Formula & Space group & Theory & Result \\
\hline
Li1 Pd5 & Cmmm, orthorhombic & SevenNet-l3i5 (machine-learned potential) & volume of the conventional unit cell 181.5 Å³; number of formula units Z 2 \\
Be1 Ni2 Si2 & P3m1, trigonal & DFT (r2SCAN) & volume of the conventional unit cell (5 atoms) 56.70 Å³ \\
La2 Rh1 & Pnnm, orthorhombic & BLYP & volume of the conventional unit cell (6 atoms) 210.7 Å³; volume per atom 35.12 Å³ \\
Ba2 Nb1 O6 Sb1 & P4/mmm, tetragonal & MACE-MPA-0 (machine-learned potential) & volume of the conventional unit cell (Z = 1) 155.4 Å³ \\